{"formula": "Zn6GaAl3O12", "sg": "Cm", "xc": "DFT (PBEsol)", "cell volume V [Å³]": 470.0, "number of atoms in the cell": 44}
{"formula": "Al3As2Sb", "sg": "I-4m2", "xc": "AM05", "cell volume V [Å³]": 300.5, "number of formula units Z": 2, "volume per atom [Å³]": 25.04}
{"formula": "BiIn3Sb2Te9", "sg": "Cm", "xc": "r2SCAN+D3(BJ)", "cell volume V [Å³]": 974.8, "number of atoms in the cell": 30}
{"formula": "CuAuSe", "sg": "Pnma", "xc": "r2SCAN meta-GGA", "cell volume V (12 atoms) [Å³]": 241.2}
{"formula": "GaAlP2", "sg": "Pmm2", "xc": "PET-MAD-S 1.6 (machine-learned potential)", "cell volume V (4 atoms) [Å³]": 81.55, "volume per atom [Å³]": 20.39}
{"formula": "CdZnS2", "sg": "P3m1", "xc": "DFT (PBEsol)", "cell volume V [Å³]": 262.5, "number of formula units Z": 3}
{"formula": "Mg7ZnGe4", "sg": "P-43m", "xc": "r2SCAN meta-GGA", "cell volume V [Å³]": 251.7, "number of atoms in the cell": 12}
{"formula": "Ta3Si4", "sg": "I4/mmm", "xc": "HISS+SOC", "cell volume V (Z = 2) [Å³]": 209.2}
{"formula": "Zr8N5", "sg": "P-4m2", "xc": "r2SCAN meta-GGA", "cell volume V [Å³]": 194.6, "number of formula units Z": 1}
{"formula": "Sr2NiZnN", "sg": "P4/mmm", "xc": "DFT (PBEsol)", "cell volume V (5 atoms) [Å³]": 101.9, "volume per atom [Å³]": 20.38}
{"formula": "NbW4Mo2", "sg": "Cm", "xc": "DFT (PBEsol)", "cell volume V (Z = 2) [Å³]": 221.5}
{"formula": "NaSrAu2Sb2", "sg": "P-3m1", "xc": "r2SCAN meta-GGA", "cell volume V [Å³]": 167.1, "number of atoms in the cell": 6}
{"formula": "Rb2CuVS4", "sg": "Fddd", "xc": "r2SCAN+rVV10", "cell volume V (Z = 8) [Å³]": 1657}
{"formula": "La6SbPSe4", "sg": "C2/m", "xc": "r2SCAN meta-GGA", "cell volume V [Å³]": 708.2, "number of atoms in the cell": 24}
{"formula": "Ba3La", "sg": "Pmm2", "xc": "mBEEF", "cell volume V (Z = 1) [Å³]": 225.1}
{"formula": "Hf2Si5C7", "sg": "R3m", "xc": "PET-OMat-S (machine-learned potential)", "cell volume V (hexagonal axes, Z = 3) [Å³]": 507.1}
{"formula": "perovskite CaIrO3", "xc": "r2SCAN meta-GGA", "cell volume V (20 atoms) [Å³]": 228.4}
{"formula": "CSi7", "sg": "P3m1", "xc": "PET-OMat-S (machine-learned potential)", "cell volume V [Å³]": 142.4, "number of formula units Z": 1, "volume per atom [Å³]": 17.80}
{"formula": "Hg4SSe3", "sg": "Pm", "xc": "DFT (PBEsol)", "cell volume V [Å³]": 225.0, "number of formula units Z": 1}
{"formula": "Bi2TeSe2", "sg": "C2/m", "xc": "rVV10", "cell volume V [Å³]": 641.6, "number of formula units Z": 4, "volume per atom [Å³]": 32.08}
{"formula": "Mg4Se3S", "sg": "Pm-3m", "xc": "DFT (PBEsol)", "cell volume V (8 atoms) [Å³]": 156.1, "volume per atom [Å³]": 19.51}
{"formula": "ZrNbN2", "sg": "P4/mmm", "xc": "SevenNet-0 (machine-learned potential)", "cell volume V (Z = 1) [Å³]": 47.12, "volume per atom [Å³]": 11.78}
{"formula": "Sr3CdZn5O9", "sg": "Cc", "xc": "r2SCAN meta-GGA", "cell volume V (72 atoms) [Å³]": 1055}
{"formula": "NbFeSi", "sg": "Pnma", "xc": "r2SCAN meta-GGA", "cell volume V (Z = 4) [Å³]": 166.4}